DFT results

Task: estimate the DFT (r2SCAN) result for Mg₂CoMn₃O₈ (C2/m).
Answer: cell volume (28 atoms) 295.1 Å³

Task: estimate the SevenNet-0 (machine-learned potential) result for In2GaAl2As5 (C2).
Answer: unit-cell volume (20 atoms) 517.2 Å³ and volume per atom 25.86 Å³

Q: What does DFT (LDA) give for ZrNbO₄ (P4/mmm)?
A: The cell volume V is 61.83 Å³ and the number of formula units Z is 1.

Q: What does DFT (PBE) give for K₂Mn₂PAs (P4mm)?
A: The cell volume (6 atoms) is 173.4 Å³.

Task: estimate the PET-OMat-S (machine-learned potential) result for MgAgNiAl (F-43m).
Answer: conventional cell volume (16 atoms) 240.2 Å³

Q: What does DFT (PBEsol) give for FeCo8 (I4/mmm)?
A: The unit cell volume (Z = 2) is 189.4 Å³.

Q: What does SevenNet-l3i5+D3(BJ) (machine-learned potential) give for MgB₂F₈ (C2/m)?
A: The volume of the conventional unit cell is 257.6 Å³, the number of atoms in the cell is 22 and the volume per atom is 11.71 Å³.

Task: estimate the DFT (r2SCAN) result for CaB₄ (Pnma).
Answer: unit cell volume (Z = 4) 197.4 Å³

Task: estimate the DFT (r2SCAN) result for Mg₃ZnS₄ (P-1).
Answer: volume of the conventional unit cell (8 atoms) 137.6 Å³ and volume per atom 17.20 Å³

Q: What does DFT (r2SCAN) give for In (I4/mmm) (remark: doubtful)?
A: The volume of the unit cell (2 atoms) is 53.29 Å³ and the volume per atom is 26.65 Å³.

Task: estimate the MACE-MPA-0 (machine-learned potential) result for Ti₃Nb₂Pd (P4/mmm).
Answer: volume of the conventional unit cell (Z = 1) 101.9 Å³ and volume per atom 16.98 Å³

Q: What does DFT (r2SCAN) give for Zr₂SnO₆ (P-31m)?
A: The unit cell volume is 111.0 Å³, the number of formula units Z is 1 and the volume per atom is 12.33 Å³.

Task: estimate the DFT (r2SCAN) result for Cu₃SbTe₄ (I-42m).
Answer: unit cell volume (Z = 2) 446.4 Å³

Q: What does hybrid DFT (HSE06) give for Al₂InGa₂As₅ (Cm)?
A: The volume of the conventional unit cell (20 atoms) is 479.0 Å³ and the volume per atom is 23.95 Å³.

Q: What does rev-vdW-DF2 give for Sn₄SeTe₇ (P3m1)?
A: The volume of the conventional unit cell is 370.2 Å³ and the number of atoms in the cell is 12.

Task: estimate the DFT (r2SCAN) result for PdSn₂O₆ (P4₂/mnm).
Answer: unit cell volume 209.2 Å³ and number of atoms in the cell 18

Q: What does DFT (r2SCAN) give for YHfIrZn (F-43m)?
A: The unit cell volume is 307.3 Å³ and the number of formula units Z is 4.

Q: What does DFT (PBEsol) give for NdOBr (P4/nmm) (remark: not the ground state)?
A: The volume of the unit cell (Z = 2) is 117.3 Å³.

Task: estimate the DFT (r2SCAN) result for Sr₂Ag₃AuSn₄ (P-4m2).
Answer: unit-cell volume (10 atoms) 254.2 Å³

Q: What does DFT (PBEsol) give for AgAlS₂ (R3m)?
A: The unit cell volume (hexagonal axes, Z = 3) is 215.9 Å³.

Task: estimate the PET-MAD-S 1.6 (machine-learned potential) result for TlInSe2 (I4/mcm).
Answer: unit cell volume (16 atoms) 462.3 Å³

Task: estimate the r2SCAN+rVV10 result for perovskite SrHfS₃ (Pnma).
Answer: conventional cell volume 460.2 Å³, number of atoms in the cell 20 and volume per atom 23.01 Å³

Q: What does LAK give for HfPdAgSn (F-43m)?
A: The cell volume V (16 atoms) is 311.1 Å³ and the volume per atom is 19.44 Å³.

Task: estimate the PET-OMat-S (machine-learned potential) result for cubic TaC.
Answer: conventional cell volume 89.77 Å³ and number of atoms in the cell 8